DFT results

Within r²SCAN, TiW2C3 [#166] is found to have a unit cell volume (hexagonal axes, Z = 3) of 182.5 Å³.
TiAg [P4/nmm] was studied in r2SCAN+rVV10, where its unit cell volume (4 atoms) equals 66.57 Å³ and its volume per atom equals 16.64 Å³.
cubic Mg2Sn was studied in PET-OMAD-S (machine-learned potential), where its unit cell volume (12 atoms) equals 305.9 Å³.
Within r²SCAN, BaSrWAlO6 [F-43m] is found to have a unit cell volume of 481.3 Å³ and a number of atoms in the cell of 40.
Within MACE-MPA-0 (machine-learned potential), BaSr3Mg2Sb4 [#8] is found to have a unit cell volume of 710.8 Å³ and a number of formula units Z of 2.
Mg2SiO4 [#36] was studied in r²SCAN, where its unit cell volume equals 242.8 Å³, its number of formula units Z equals 4 and its volume per atom equals 8.670 Å³.
Within GFN1-xTB (tight binding), Ga4PAs3 [Amm2] is found to have a unit cell volume of 377.8 Å³ and a number of formula units Z of 2.
Within PBEsol, HfPd6In [#123] is found to have a unit cell volume of 124.5 Å³ and a number of formula units Z of 1.
VAuAl [P63/mmc] was studied in r²SCAN (remark: not the ground state), where its unit cell volume equals 95.04 Å³ and its number of atoms in the cell equals 6.
Within PBE, TlAlPAs [#160] is found to have a unit cell volume (hexagonal axes) of 308.9 Å³, a number of formula units Z of 3 and a volume per atom of 25.74 Å³.
anhydrous carnotite (KUVO6) was studied in r²SCAN, where its unit cell volume equals 573.1 Å³ and its number of atoms in the cell equals 36.
Within r²SCAN, Rb4NpF10 [#87] is found to have a unit cell volume of 607.8 Å³, a number of atoms in the cell of 30 and a volume per atom of 20.26 Å³.
Ba2Ag4BiAs3 [#115] was studied in PBEsol, where its unit cell volume equals 238.3 Å³ and its number of atoms in the cell equals 10.
rock-salt ScSb [#225] was studied in PBE, where its unit cell volume (Z = 4) equals 203.4 Å³.
WN [#186] was studied in PBEsol, where its unit cell volume equals 46.27 Å³, its number of formula units Z equals 2 and its volume per atom equals 11.57 Å³.
W6Mn6C [#227] was studied in r²SCAN, where its unit cell volume (Z = 8) equals 1349 Å³.